* Cu2LaLiP2 (P-3m1, #164): r2SCAN total magnetic moment 0.00 μB/formula unit
* ClCsI2Ti (Cmcm, #63): r2SCAN+U+rVV10 magnetic moment 0.00 μB/formula unit
* Ba4Cu3O12Te (R-3m, #166): r2SCAN magnetic moment 0.00 μB/formula unit
* Mn2O6Sn (P-31m, #162): r2SCAN+rVV10 total magnetic moment 0.00 μB/formula unit
* Mg2Sb3Zr3 (P6_3/mcm, #193): r2SCAN+rVV10 magnetic moment 0.00 μB/formula unit
* CsHgTl4 (Pmma, #51): r2SCAN magnetic moment per formula unit 0.00 μB
* NaScTe2 (R-3m): HSE06 magnetic moment 0.00 μB per formula unit
* ThReBN (P4/nmm): r2SCAN (remark: the magnetic order is undecided) net magnetic moment 0.38 μB/formula unit
* Cl6CsInV (P312, #149): PBEsol+SOC (remark: not the ground state) total magnetic moment 3.00 μB/formula unit
* L12 Fe3Pt (Pm-3m): PBE total spin moment per formula unit 8.51 μB
* Ni7Ru (P-6m2): PBEsol (remark: another spin order may be lower) net magnetic moment 4.35 μB per formula unit
* CoCu (P-6m2, #187): PBE net moment per formula unit 1.62 μB
* Bi2CdInNa (P2/m, #10): r2SCAN+rVV10 magnetic moment 0.00 μB per formula unit
* AgF8Na2Zn (P-1, #2): r2SCAN magnetic moment 0.00 μB per formula unit
* MnAl (manganese aluminum) (Pm-3m, #221): HSEsol (remark: another spin order may be lower) magnetic moment per formula unit 3.40 μB
* brucite-type manganese hydroxide: r2SCAN+rVV10 net magnetic moment per f.u. 0.00 μ_B
* F6FeLa (Fm-3m, #225): PBEsol+U+SOC (remark: other calculations of this phase find no net moment) magnetic moment 5.00 μB/formula unit
* O14P4SrV2 (P-1, #2): PBE+U total magnetic moment 4.0 μB per formula unit
* MnO6Sr2Ti (P4/mmm, #123): PBEsol (remark: not the ground state) total magnetic moment per formula unit 3.01 μB
* Ti2CrSn4 (Ama2): r2SCAN magnetic moment per formula unit 0.00 μB
* CoNi7 (R-3m, #166): PBEsol (remark: another spin order may be lower) total magnetic moment 5.67 μB/formula unit
* KFeF4 (potassium tetrafluoroferrate(III)) (Pm, #6): PBE magnetic moment per formula unit 1.67 μB
* Ge4SiSn3 (P-43m, #215): r2SCAN+rVV10 magnetic moment per formula unit 0.00 μB
* CoPdO2 (palladium cobaltate) (C2/m, #12): r2SCAN+U magnetic moment 0.00 μB per formula unit
* LiNNi (P-6m2, #187): PBE net moment 0.00 μB/formula unit
* Br2GdLaO2 (P4mm, #99): r2SCAN+rVV10 magnetic moment 0.00 μB/formula unit
* Cu14MoV (Imm2, #44): r2SCAN+rVV10 (remark: another spin order may be lower) net moment 2.52 μB/formula unit
* CoCr5S8 (P-1, #2): r2SCAN total spin moment per formula unit 0.00 μB
* Sc2Se3 (scandium(III) selenide) (R-3m, #166): r2SCAN+rVV10 magnetic moment 0.00 μB per formula unit
* Sr2(BH4)3Cl (Cmcm): r2SCAN M_tot 0.00 μB per formula unit
* B4MnV (P-6m2, #187): r2SCAN total spin moment 0.00 μB per formula unit
* NiO4Sb (I4_1md, #109): HSE06 magnetic moment 1.00 μB/formula unit